Simulation summary

| compound | symmetry | theory | result |
|---|---|---|---|
| monoclinic ClF₂Fe | Cc, no. 9 | r2SCAN+U | volume of the conventional unit cell 260.2 Å³; number of formula units Z 4 |
| orthorhombic Ga₃NSb₂ | Pmm2, no. 25 | r2SCAN | volume of the conventional unit cell (Z = 2) 262.1 Å³ |
| monoclinic AlGa₂P₃Si₃ | Cm, no. 8 | PET-OMat-S (machine-learned potential) | volume of the conventional unit cell (Z = 4) 747.3 Å³ |
| tetragonal Ir₃MnV₂ | P4/mmm, no. 123 | PBEsol | volume of the conventional unit cell 81.68 Å³; number of formula units Z 1 |
| trigonal InO₈ScSe₂ | P3̄m1, no. 164 | PBEsol | volume of the conventional unit cell 203.7 Å³; number of formula units Z 1 |
| orthorhombic AlMgSr | Imm2, no. 44 | r2SCAN | volume of the conventional unit cell (12 atoms) 344.3 Å³; volume per atom 28.69 Å³ |
| orthorhombic BaI₆K₂Mg | Cmc2₁, no. 36 | r2SCAN | volume of the conventional unit cell (40 atoms) 1868 Å³; volume per atom 46.69 Å³ |
| tetragonal Hg₈Mg₂S₉Se | P4̄, no. 81 | r2SCAN+rVV10 | volume of the conventional unit cell 504.4 Å³; number of atoms in the cell 20 |
| tetragonal B₂C₂Y | P4/mbm, no. 127 | PBEsol | volume of the conventional unit cell (Z = 2) 99.62 Å³ |
| rhombohedral HgTe₅Zn₄ | R3m, no. 160 | r2SCAN+rVV10 | volume of the conventional unit cell (hexagonal axes, 30 atoms) 882.9 Å³; volume per atom 29.43 Å³ |
| cubic Ag₆MgSn | Fm3̄m, no. 225 | r2SCAN | volume of the conventional unit cell (Z = 4) 580.2 Å³ |
| monoclinic Al₃₁Bi₁₆P₁₆W | C2, no. 5 | r2SCAN+rVV10 | volume of the conventional unit cell 3250 Å³; number of formula units Z 2 |
| monoclinic Nb₃Si₄Zr | Pm, no. 6 | PET-OMat-S (machine-learned potential) | volume of the conventional unit cell 128.5 Å³; number of atoms in the cell 8 |
| rhombohedral C₂Mn₂Nb | R3̄m, no. 166 | r2SCAN | volume of the conventional unit cell (hexagonal axes, Z = 3) 163.4 Å³ |
| BaAlGeH | P3m1 | BLYP | volume of the conventional unit cell 93.35 Å³; number of atoms in the cell 4 |
| CdHg2S2Se | Cmc21 | r2SCAN | volume of the conventional unit cell (Z = 4) 646.6 Å³; volume per atom 26.94 Å³ |